Calculated properties

We ran HSE06 on zircon (ZrSiO4) and found that its total magnetic moment is 0.00 μB per formula unit. We ran PBE on ThCo (Cmcm) and found that its total magnetic moment is 0.00 μB per formula unit. We ran r2SCAN on Zn2AlO2N (Pca2_1) and found that its total magnetic moment is 0.00 μB per formula unit. We ran r2SCAN on FeRuRhGe (iron ruthenium rhodium germanide) (F-43m) and found that its total magnetic moment is 4.63 μB per formula unit. When BiFeSe3 (bismuth iron selenide) (R3m) is calculated with RPBE (remark: another spin order may be lower), the total magnetic moment is 2.91 μB per formula unit. When α-tellurium(IV) oxide is calculated with HSE06, the total magnetic moment is 0.00 μB per formula unit. When CoAl6Ge2 (cobalt aluminum germanide) (P-62m) is calculated with OFR2, the total magnetic moment is 0.00 μB per formula unit. When Ni4SnSiO8 (F-43m) is calculated with r2SCAN0 (remark: another spin order may be lower), the total magnetic moment is 8.00 μB per formula unit. When Cu2MgSiTeSe3 (Cm) is calculated with r2SCAN, the total magnetic moment is 0.00 μB per formula unit. We ran r2SCAN on intermetallic V2CoPt (P4/mmm) and found that its total magnetic moment is 0.00 μB per formula unit. We ran r2SCAN on ScNb4C5 (I4/mmm) and found that its total magnetic moment is 0.00 μB per formula unit. When Ni(BF4)2 (C2/c) is calculated with r2SCAN+U+rVV10, the total magnetic moment is 2.00 μB per formula unit. When Cs3Rb2Na3Br8 (cesium rubidium sodium bromide) (Pmmm) is calculated with r2SCAN+rVV10, the total magnetic moment is 0.00 μB per formula unit. We ran PBEsol on Ca2MnN3 (calcium manganese nitride) (P-1) and found that its total magnetic moment is 0.00 μB per formula unit. When GaAlS3 (gallium aluminum sulfide) (Cc) is calculated with r2SCAN, the total magnetic moment is 0.00 μB per formula unit. We ran r2SCAN on MnSc3AlHf2Nb5O24 (P-1) (remark: the magnetic order is undecided) and found that its total magnetic moment is 4.00 μB per formula unit.